Q: What does r2SCAN give for BaSrMg [Pnma, No. 62]?
A: The energy above the convex hull is 33 meV per atom, the density of states at the Fermi level is 0.85 per eV per atom, the unrenormalized Sommerfeld coefficient γ$_0$ is 6.00 mJ/(mol K²) and the calculated density is 2.95 g/cc.

Task: estimate the r²SCAN+rVV10 result for SrCaCo [C2/m, No. 12].
Answer: energy above the convex hull 164 meV per atom, atomisation energy per atom 2.89 eV per atom, density of states at the Fermi level 0.55 per eV per atom, unrenormalized Sommerfeld coefficient γ$_0$ 3.93 mJ/(mol K²) and calculated density 3.04 g/cc

Task: estimate the r2SCAN result for CaNiIn$_5$ [P4/mmm, No. 123].
Answer: energy above the convex hull 18 meV per atom, atomisation energy per atom 3.00 eV per atom, density of states at the Fermi level 0.36 per eV per atom, unrenormalized Sommerfeld coefficient γ$_0$ 5.95 mJ/(mol K²) and calculated density 7.04 g/cc

Q: What does r²SCAN+rVV10 give for Tl4SeS [C2/m]?
A: The energy above the convex hull is 19 meV per atom, the atomisation energy per atom is 2.93 eV per atom, the density of states at the Fermi level is 0.06 per eV per atom, the unrenormalized Sommerfeld coefficient γ$_0$ is 0.78 mJ/(mol K²), the calculated density is 8.36 g/cc and the ΔE$_f$ with SOC is -0.336 eV per atom.

Task: estimate the r2SCAN result for CaLaPt [Amm2, No. 38].
Answer: energy above the convex hull 71 meV per atom, atomisation energy per atom 4.71 eV per atom, density of states at the Fermi level 0.76 per eV per atom, unrenormalized Sommerfeld coefficient γ$_0$ 5.40 mJ/(mol K²), calculated density 6.59 g/cc and ΔE$_f$ with SOC -0.786 eV per atom

Task: estimate the r²SCAN+rVV10 result for Y$_7$RuBr$_{12}$ [R$\bar{3}$, No. 148].
Answer: energy above the convex hull 13 meV per atom, atomisation energy per atom 4.54 eV per atom, density of states at the Fermi level 0.24 per eV per atom, unrenormalized Sommerfeld coefficient γ$_0$ 11.2 mJ/(mol K²) and calculated density 4.59 g/cc

Q: What does r2SCAN give for ScTi2InC [P4/mmm]?
A: The energy above the convex hull is 32 meV per atom, the atomisation energy per atom is 5.35 eV per atom, the density of states at the Fermi level is 0.49 per eV per atom, the unrenormalized Sommerfeld coefficient γ$_0$ is 5.75 mJ/(mol K²) and the calculated density is 5.46 g/cc.

Q: What does r²SCAN+rVV10 give for ZrSbS$_4$ [C2/m, No. 12]?
A: The energy above the convex hull is 90 meV per atom, the atomisation energy per atom is 4.49 eV per atom, the density of states at the Fermi level is 0.32 per eV per atom, the unrenormalized Sommerfeld coefficient γ$_0$ is 4.50 mJ/(mol K²), the calculated density is 4.03 g/cc and the ΔE$_f$ with SOC is -0.967 eV per atom.

Task: estimate the r2SCAN result for Cu$_2$PdGe [Fmmm, No. 69].
Answer: energy above the convex hull 86 meV per atom, atomisation energy per atom 4.07 eV per atom, density of states at the Fermi level 0.34 per eV per atom, unrenormalized Sommerfeld coefficient γ$_0$ 3.20 mJ/(mol K²) and calculated density 9.57 g/cc

Task: estimate the r2SCAN result for Ta$_3$V$_3$C [Fd$\bar{3}$m, No. 227].
Answer: energy above the convex hull 22 meV per atom, atomisation energy per atom 6.85 eV per atom, density of states at the Fermi level 0.85 per eV per atom, unrenormalized Sommerfeld coefficient γ$_0$ 13.93 mJ/(mol K²), calculated density 11.79 g/cc and ΔE$_f$ with SOC -0.351 eV per atom

Q: What does r2SCAN give for HfAgAu$_6$ [C2/m, No. 12]?
A: The energy above the convex hull is 26 meV per atom, the atomisation energy per atom is 3.99 eV per atom, the density of states at the Fermi level is 0.36 per eV per atom, the unrenormalized Sommerfeld coefficient γ$_0$ is 6.80 mJ/(mol K²), the calculated density is 17.17 g/cc and the ΔE$_f$ with SOC is -0.280 eV per atom.

Task: estimate the r2SCAN result for Mg$_2$TiNbN$_4$ [P2/m, No. 10].
Answer: energy above the convex hull 42 meV per atom, atomisation energy per atom 5.61 eV per atom, density of states at the Fermi level 0.25 per eV per atom, unrenormalized Sommerfeld coefficient γ$_0$ 4.72 mJ/(mol K²) and calculated density 5.04 g/cc

Q: What does r2SCAN give for ScCuBeP2 [P3m1]?
A: The energy above the convex hull is 0.0 meV per atom, the atomisation energy per atom is 4.55 eV per atom, the density of states at the Fermi level is 0.05 per eV per atom, the unrenormalized Sommerfeld coefficient γ$_0$ is 0.60 mJ/(mol K²) and the calculated density is 3.99 g/cc.

Task: estimate the r2SCAN result for FePd$_{12}$Bi$_3$ [P4/mmm, No. 123].
Answer: energy above the convex hull 16 meV per atom, atomisation energy per atom 4.00 eV per atom, density of states at the Fermi level 0.45 per eV per atom, unrenormalized Sommerfeld coefficient γ$_0$ 17.0 mJ/(mol K²), calculated density 12.31 g/cc and ΔE$_f$ with SOC -0.163 eV per atom

Q: What does r2SCAN give for In$_2$GaSn [Fm$\bar{3}$m, No. 225]?
A: The energy above the convex hull is 137 meV per atom, the atomisation energy per atom is 2.59 eV per atom, the density of states at the Fermi level is 0.43 per eV per atom, the unrenormalized Sommerfeld coefficient γ$_0$ is 4.08 mJ/(mol K²), the calculated density is 6.94 g/cc and the ΔE$_f$ with SOC is 0.138 eV per atom.

Task: estimate the r2SCAN result for Y6Mg23Co [Fm-3m].
Answer: energy above the convex hull 0.0 meV per atom, atomisation energy per atom 2.38 eV per atom, density of states at the Fermi level 0.61 per eV per atom, unrenormalized Sommerfeld coefficient γ$_0$ 42.9 mJ/(mol K²) and calculated density 2.62 g/cc